DFT results

| formula | space group | theory | remark | result |
|---|---|---|---|---|
| Zn$_3$CdSe$_4$ | Amm2 | r2SCAN+SOC | - | undoped Seebeck coefficient with scattering by density of states (900 K) -790 μV/K |
| RhB | P63/mmc | r2SCAN+SOC | The undoped crystal's own electrons and holes change the coefficient by 10 μV/K or more up to 10²¹ per cm³ at 300 K, up to 10²¹ at 600 K and up to 10²¹ at 900 K, and the second set's often at heavier doping and lower temperature too. Those values hang on the overlap, and on giving electrons and holes the same relaxation time. r2SCAN can close a real gap. HSE06 gives these bands no gap | undoped Seebeck coefficient with scattering by density of states (300 K) 0 μV/K; undoped Seebeck coefficient with scattering by density of states (600 K) 1 μV/K; undoped Seebeck coefficient with scattering by density of states (900 K) 1 μV/K |